## BiAlCo2Nb2 (space group I-42d, tetragonal)
r2SCAN meta-GGA results
CV at 50 K: 27.0 J/(mol K)
CV at 100 K: 76.8 J/(mol K)
CV at 200 K: 122.4 J/(mol K)
CV at 298 K: 136.2 J/(mol K)
CV at 600 K: 146.4 J/(mol K)
CV at 1000 K: 148.2 J/(mol K)

## Al2Co5SiB2 (space group P4/mbm, tetragonal)
r2SCAN meta-GGA results
E_hull: 13 meV atom⁻¹
cohesion energy: 5.20 eV/atom
electronic DOS g(EF): 0.31 per eV per atom
Sommerfeld constant without mass enhancement: 7.2 mJ/(mol K²)
calculated density: 6.78 g/cm^3